beryllium aluminate [Fd-3m, #227] by r2SCAN meta-GGA => conventional cell volume 455.3 Å³, number of atoms in the cell 56, volume per atom 8.130 Å³
B2 ZnTi [Pm-3m, #221] by DFT (PBE) => conventional cell volume 31.41 Å³, number of formula units Z 1
MgNiCoMn [F-43m, #216] by r2SCAN+rVV10 => conventional cell volume (Z = 4) 199.4 Å³
TiSnO4 [I-4m2] by AM05 => conventional cell volume (12 atoms) 156.0 Å³
indium monosulfide [I4/mcm, #140] by PET-OMat-S (machine-learned potential) => conventional cell volume 421.3 Å³, number of formula units Z 8
Ga3AuCa [I4mm, #107] by PET-OMat-S (machine-learned potential) => conventional cell volume 205.6 Å³, number of atoms in the cell 10, volume per atom 20.56 Å³
sulfur [P3_221, #154] by r2SCAN meta-GGA (remark: doubtful: it relaxed to a cell whose proportions differ from the given one's by over 8%) => conventional cell volume (3 atoms) 81.89 Å³
rock salt zinc oxide by SevenNet-0 (machine-learned potential) => conventional cell volume (8 atoms) 81.46 Å³
MnLiIO6 [R-3, #148] by r2SCAN meta-GGA => conventional cell volume (hexagonal axes) 635.6 Å³, number of formula units Z 6
Cu4Pd7Rh [P-1, #2] by r2SCAN meta-GGA => conventional cell volume 165.7 Å³, number of atoms in the cell 12
GaNaK2P2 [Ibam, #72] by PBE+D4 => conventional cell volume (Z = 4) 606.6 Å³, volume per atom 25.27 Å³
LaCuOSe [P4/nmm] by r2SCAN+D4 => conventional cell volume 143.3 Å³, number of atoms in the cell 8
MnCs2P4O12 [P2_1/c, #14] by r2SCAN+U => conventional cell volume (76 atoms) 1205 Å³, volume per atom 15.85 Å³
AsS2 [P4_2nm, #102] by r2SCAN+D3(BJ) => conventional cell volume (Z = 8) 681.3 Å³
Heusler GaVCo2 by r2SCAN meta-GGA => conventional cell volume (16 atoms) 187.0 Å³
Ni2CrCa5O8 [P4/mmm, #123] by r2SCAN meta-GGA => conventional cell volume 194.6 Å³, number of formula units Z 1
AgPdGa [P-6m2] by DFT (PBEsol) => conventional cell volume 46.37 Å³, number of formula units Z 1, volume per atom 15.46 Å³
Ba2SbTaO6 [P4/mmm, #123] by MACE-MPA-0 (machine-learned potential) => conventional cell volume (Z = 1) 156.3 Å³
MnPO4 [Cmcm] by SevenNet-0 (machine-learned potential) => conventional cell volume (24 atoms) 272.2 Å³
Nb2YLaO8 [C2, #5] by MACE-MPA-0 (machine-learned potential) => conventional cell volume 326.0 Å³, number of formula units Z 2, volume per atom 13.58 Å³
Ni3BaCs4F12 [R-3m, #166] by PBE+U => conventional cell volume (hexagonal axes) 1152 Å³, number of formula units Z 3
SnGe2Si9 [P31m] by MACE-MPA-0 (machine-learned potential) => conventional cell volume (Z = 1) 264.4 Å³
Bi2GeSe5 [P-3m1, #164] by r2SCAN+rVV10 => conventional cell volume 231.3 Å³, number of formula units Z 1
VNiCaO5 [P-1, #2] by r2SCAN+U => conventional cell volume 188.8 Å³, number of formula units Z 2